First-principles data

r2SCAN+rVV10 predicts that AgBiI$_4$O$_{12}$ [Cc, #9] has a total spin moment of 0.00 μB/formula unit.
r2SCAN+rVV10 gives SnCa$_3$Te$_4$ [R$\bar{3}$m, #166] a magnetic moment of 0.00 μB per formula unit.
PBE predicts that cubic Laves phase Pt$_2$Eu has a net moment of 6.90 μB per formula unit.
r2SCAN+rVV10 predicts that ZrSiO4 [I41/amd] has a net magnetic moment of 0.00 μB per formula unit.
r2SCAN+rVV10 predicts that SnTe [R$\bar{3}$, #148] has a magnetic moment of 0.00 μB per formula unit.
r2SCAN+rVV10 gives Lu$_2$BaTe$_4$ [Cmcm, #63] a net magnetic moment of 0.00 μB per formula unit.
r2SCAN gives CuGe2P3 [Cc] a net moment per formula unit of 0.00 μB.
optB86b-vdW gives C15 Rh$_2$Pu a net magnetic moment of 4.72 μB per formula unit.
SCAN+rVV10 gives NiAuCo [I4mm, #107] (remark: another spin order may be lower) a total spin moment of 2.63 μB/formula unit.
r2SCAN+U gives CuGd$_2$O$_4$ [I4/mmm, #139] a total spin moment of 0.00 μB per formula unit.
r2SCAN predicts that Sr2MoCrO6 [P4/mmm] (remark: not the ground state; doubtful) has a total magnetic moment of 2.01 μB/formula unit.
r2SCAN gives Zn$_3$Sr$_2$O$_5$ [Immm, #71] a total spin moment of 0.00 μB/formula unit.
r2SCAN predicts that VK$_2$AsO$_5$ [P2$_1$/m, #11] has a magnetic moment of 0.00 μB/formula unit.
r2SCAN predicts that Mo$_2$Zn$_3$O$_9$ [P2$_1$/m, #11] has a net magnetic moment of 0.00 μB per formula unit.
r2SCAN+U predicts that MnCs$_3$SiO$_5$ [Pmc2$_1$, #26] has a total magnetic moment of 0.00 μB per formula unit.
HSE06 gives K2NiO2 [I4/mmm] (remark: other calculations of this phase find no net moment) a net magnetic moment of 2.0 μB per formula unit.
r2SCAN+rVV10 gives W$_7$Sb$_4$S$_{14}$ [P$\bar{3}$, #147] a total spin moment per formula unit of 0.00 μB.
vdW-DF predicts that Co$_2$MnScC [P4/mmm, #123] (remark: other calculations of this phase find no net moment) has a magnetic moment of 1.96 μB per formula unit.
r2SCAN gives Li5NiNb6O18 [P1] a net magnetic moment of 1.00 μB per formula unit.
r2SCAN+rVV10 predicts that Cd3TeSe2 [Fdd2] has a magnetic moment per formula unit of 0.00 μB.
r2SCAN gives Al$_2$MgGe$_2$ [P$\bar{3}$m1, #164] a magnetic moment of 0.00 μB per formula unit.
r2SCAN+rVV10 predicts that MgHg2S3 [Imm2] has a total spin moment of 0.00 μB per formula unit.
LDA gives TiTl$_2$LiCl$_6$ [R$\bar{3}$, #148] (remark: another spin order may be lower) a magnetic moment of 1.0 μB/formula unit.
r2SCAN gives Ni6Si2B [P-62m] a net moment of 0.00 μB/formula unit.
r2SCAN+U predicts that Fe$_7$CoSr$_7$BaO$_{24}$ [R3m, #160] has a magnetic moment of 31.01 μB/formula unit.
r2SCAN predicts that ZnFePBr [Pm, #6] has a total magnetic moment of 0.00 μB per formula unit.
r2SCAN0 predicts that hexagonal CrH (remark: in its own antiferromagnetic order) has a total magnetic moment of 0.00 μB/formula unit.
BEEF-vdW gives Ni$_4$AuFe$_2$ [Imm2, #44] (remark: another spin order may be lower) a total spin moment per formula unit of 7.83 μB.
PBE predicts that Sn$_2$Cu$_4$ZrSc [P$\bar{6}$m2, #187] has a total spin moment per formula unit of 0.00 μB.
r2SCAN gives Li2BaZn2O4 [C2/m] a net moment of 0.00 μB/formula unit.
PBE predicts that Li$_2$Ca$_2$C$_3$O$_9$ [Cm, #8] has a net moment per formula unit of 0.00 μB.
r2SCAN predicts that BiLaO$_3$ [R3c, #161] has a net moment of 0.00 μB/formula unit.